Simulation summary

With r²SCAN+U, we obtain for MnRhO3 in P6_3/mmc, hexagonal (remark: the magnetic order is undecided) a magnetic moment of 1.33 μB/formula unit.
With r²SCAN+U+rVV10, we obtain for Rb2AgFeCl6 in Fm-3m, cubic a magnetic moment of 0.00 μB/formula unit.
With r²SCAN+rVV10, we obtain for MgRu2Te5 in I4/mcm, tetragonal a magnetic moment of 0.00 μB/formula unit.
Calculations on K3Bi2(AsO4)3 in C2/c, monoclinic with DFT (r2SCAN) yield a magnetic moment of 0.00 μB/formula unit.
Calculations on SrMnC in P4/nmm, tetragonal with r²SCAN+rVV10 yield a magnetic moment of 0.00 μB/formula unit.
Calculations on TlBi2SbTe2I6 in C2, monoclinic with r²SCAN+rVV10 yield a magnetic moment of 0.00 μB/formula unit.
Calculations on Ba3Sr2Ca2In4 in P-3m1, trigonal with DFT (r2SCAN) yield a magnetic moment of 0.00 μB/formula unit.
With DFT (r2SCAN), we obtain for RhCu9Al8 in R-3m, rhombohedral a magnetic moment of 0.00 μB/formula unit.
Calculations on CeNiZn in P-62m with DFT (r2SCAN) yield a magnetic moment of 0.44 μB/formula unit.
With hybrid DFT (HSE06), we obtain for BaYb2NiO5 in Immm, orthorhombic (remark: other calculations of this phase find no net moment) a magnetic moment of 4.00 μB/formula unit.
With DFT (r2SCAN), we obtain for Li4GeO4 in P-1, triclinic a magnetic moment of 0.00 μB/formula unit.
Calculations on NbMnP in Pnma, orthorhombic with DFT (r2SCAN) yield a magnetic moment of 0.00 μB/formula unit.
Calculations on L21 MnPd2Sb with DFT-LDA yield a magnetic moment of 4.24 μB/formula unit.
With AM05, we obtain for Fe3Co6GeSi2 in P-3m1, trigonal (remark: another spin order may be lower) a magnetic moment of 15.78 μB/formula unit.
With DFT (r2SCAN), we obtain for InSbS4 in P2/m, monoclinic a magnetic moment of 0.00 μB/formula unit.
Calculations on Ni2B in I4/mcm, tetragonal with r²SCAN+rVV10 yield a magnetic moment of 0.00 μB/formula unit.
With DFT (r2SCAN), we obtain for TaMoO4 in I4_1md, tetragonal a magnetic moment of 0.00 μB/formula unit.
With DFT (r2SCAN), we obtain for Ru3Sn4Sb3 in Im-3m, cubic a magnetic moment of 0.00 μB/formula unit.
Calculations on Li4Ni3SnO8 in C2/m, monoclinic with r²SCAN+U yield a magnetic moment of 4.0 μB/formula unit.
Calculations on Ba3Co3O8 in P-3m1, trigonal with r²SCAN+U yield a magnetic moment of 7.0 μB/formula unit.
Calculations on Li2WBr6 in R-3, rhombohedral with r²SCAN+U+rVV10 yield a magnetic moment of 2.00 μB/formula unit.
With DFT (r2SCAN), we obtain for NbV3Se8 in C2/m (remark: another spin order may be lower) a magnetic moment of 4.16 μB/formula unit.
Calculations on Zn2P2S6 in R-3, rhombohedral with optB86b-vdW yield a magnetic moment of 0.00 μB/formula unit.
With DFT (r2SCAN), we obtain for Hf5Fe4Rh in P4/mmm, tetragonal a magnetic moment of 0.00 μB/formula unit.